Simulation summary

Calculations on rutile-type RhO₂ with optB88-vdW yield a unit-cell volume (Z = 2) of 64.12 Å³.